Simulation summary

Compound	Symmetry	Theory	Surface formation energy [J/m^2]
(10-11) hcp dysprosium surface	P63/mmc	r2SCAN	1.04